IrYSr2O6 [Fm-3m]
functional: DFT (r2SCAN)
compression modulus: 155 GPa

O3-lithium titanium disulfide
functional: DFT (r2SCAN)
compression modulus: 66 GPa

CoYSiN [P4/nmm]
functional: DFT (r2SCAN)
compression modulus: 173 GPa

HgCuTe2 [I-42d]
functional: DFT (r2SCAN)
compression modulus: 50 GPa

Zn4Pt5Mn [P4/mmm]
functional: DFT (r2SCAN)
compression modulus: 194 GPa

ZnCd3Se3Te [Cm]
functional: Stillinger-Weber (force field)
compression modulus: 55 GPa

NbIrRbO6 [Cm]
functional: DFT (r2SCAN)
compression modulus: 102 GPa

Ni2PdZn3 [P4/mmm]
functional: DFT (r2SCAN)
compression modulus: 167 GPa

GaInMo2O8 [Imm2]
functional: PET-OMat-S (machine-learned potential)
compression modulus: 183 GPa

Ta2Bi4O11 [P-1]
functional: DFT (r2SCAN)
compression modulus: 88 GPa

PrKGeSe4 [P21]
functional: r²SCAN+rVV10
compression modulus: 24 GPa

ordered Hf0.5Zr0.5Se3 [Pm]
functional: r²SCAN+rVV10
compression modulus: 38 GPa

CrInMgS4 [Imma]
functional: DFT (r2SCAN)
compression modulus: 78 GPa

PdPt7 [Fm-3m]
functional: DFT (r2SCAN)
compression modulus: 254 GPa

Au4AgCa [F-43m]
functional: DFT (r2SCAN)
compression modulus: 109 GPa

Bi2SnBa2 [Immm]
functional: r²SCAN+rVV10
compression modulus: 36 GPa